Simulation summary

OFR2 gives ZrPd2In (Fm-3m) a cell volume V of 280.2 Å³ and a number of formula units Z of 4.

vdW-DF-cx gives TiSiO₄ (No. 14) a volume of the unit cell (Z = 2) of 110.0 Å³.

r2SCAN meta-GGA predicts that La2NiCu3As4 (P-4m2) has a unit cell volume (10 atoms) of 180.3 Å³.

r2SCAN+D3 gives Mg(ClO₄)₂·4H₂O (No. 12) a unit cell volume (Z = 2) of 457.7 Å³ and a volume per atom of 9.950 Å³.

HSE06 hybrid DFT predicts that Sc3GaAlN5 (R3m) has a cell volume V (hexagonal axes) of 388.9 Å³ and a number of atoms in the cell of 30.

r2SCAN meta-GGA predicts that Rb₂Zn₃S₄ (No. 72) has a volume of the conventional unit cell (36 atoms) of 864.4 Å³.

r2SCAN meta-GGA predicts that TlLaMnO₄ (No. 129) has a unit cell volume of 211.0 Å³ and a number of atoms in the cell of 14.

PET-MAD-S 1.6 (machine-learned potential) predicts that LiBeSb (F-43m) has a unit cell volume of 217.1 Å³ and a number of formula units Z of 4.

r2SCAN meta-GGA gives Rb₂CoMnS₄ (No. 5) a cell volume V of 425.4 Å³ and a number of formula units Z of 2.

r2SCAN meta-GGA predicts that Co₄Al₃Si (No. 123) has a unit-cell volume of 88.72 Å³ and a number of formula units Z of 1.

HSE06 hybrid DFT gives Pd₂AgZn (No. 123) a cell volume V (Z = 1) of 60.91 Å³.

r2SCAN meta-GGA predicts that Ag₃PSe₄ (No. 215) has a unit-cell volume of 201.7 Å³ and a number of formula units Z of 1.

DFT (PBEsol) predicts that Cu₂Ag₂TiTe₄ (No. 5) has a volume of the conventional unit cell (Z = 2) of 454.3 Å³.

r2SCAN meta-GGA predicts that VRh₂Cu (No. 123) has a cell volume V of 52.28 Å³ and a number of formula units Z of 1.

r2SCAN meta-GGA gives NaZnP (No. 194) a volume of the conventional unit cell (6 atoms) of 119.3 Å³ and a volume per atom of 19.88 Å³.

HSE06 hybrid DFT predicts that BaSr₅SO₃Te₂ (No. 8) has a cell volume V of 629.3 Å³ and a number of atoms in the cell of 24.